| compound | symmetry | theory | result |
|---|---|---|---|
| Ga3BP3Sb | P3m1 | PET-OMAD-S (machine-learned potential) | unit cell volume (Z = 1) 155.9 Å³; volume per atom 19.48 Å³ |
| Ga5P2As2Sb | I-4m2 | GGA-PBEsol | unit cell volume 453.3 Å³; number of formula units Z 2 |
| Fe5Co3 | P4/mmm | r²SCAN | unit cell volume 91.36 Å³; number of formula units Z 1; volume per atom 11.42 Å³ |
| CuMo3 | Immm | SG4 | unit cell volume 116.7 Å³; number of atoms in the cell 8 |